First-principles data

According to DFT (r2SCAN), AlPd2Ba in Pmmn (remark: metallic, and in good metals electrons carry most of the heat) has an electronic thermal conductivity by Wiedemann Franz at 300 K of 46 W/(m K), a bulk over shear modulus of 2.79, a longitudinal sound speed of 3.52 km/s, a transverse sound speed of 1.74 km/s, a mean sound speed of 1.95 km/s, a Debye temperature of 201 K and a minimum lattice thermal conductivity of 0.47 W/(m K).

At the r²SCAN+rVV10 level, GaInZnTe4 in I-4 shows a vibrational free energy (50 K) of 21 meV/atom, a vibrational free energy (100 K) of 14 meV/atom, a vibrational free energy (200 K) of -14 meV/atom, a vibrational free energy (298 K) of -53 meV/atom, a vibrational free energy (600 K) of -217 meV/atom and a vibrational free energy (1000 K) of -494 meV/atom.